cubic Si (Fd-3m), Be_{i} migration, diamond-cubic, +2 charge state | r2SCAN (remark: The lowest form's or the saddle's largest moves, in the smaller cell and then in HSE06, add up to over 0.8 Å, so HSE06's value is less sure) | energy barrier for three-dimensional migration: 0.04 eV
rhombohedral Ga2 Ru1 Sc4 Zn1 (R-3m) | r2SCAN | maximum ρλ over the transport axes: 23.8 ×10⁻¹⁶ Ω m²
RhSF (P3m1), at 300 K | r²SCAN+rVV10 | cubic-to-harmonic force ratio in percent at classical thermal displacements: 15 | 4ph percentage of the scattering rate of heat-carrying modes: 5 | off-diagonal contribution to lattice thermal conductivity in percent: 0.00
rhombohedral Al6 Pt1 Si4 Y2 (R-3m) | r2SCAN (remark: metallic, and in good metals electrons carry most of the heat) | B/G ratio: 1.68 | longitudinal speed of sound: 6.24 km s⁻¹ | transverse speed of sound: 3.59 km s⁻¹ | mean acoustic wave velocity: 3.99 km s⁻¹ | Debye temperature TD: 442 K | lower limit of lattice thermal conductivity: 1.0 W/(m K)